DFT results

- ZrCl2 [P63/mmc]: a thermal average over PBEsol's bands (fitted to HSE06's) n-type conductivity effective mass from HSE06 bands 0.679 m₀
- NaNdO₂ [I4₁/amd]: a thermal average over PBEsol's bands (fitted to HSE06's) n-type conductivity effective mass from HSE06 bands 0.418 m₀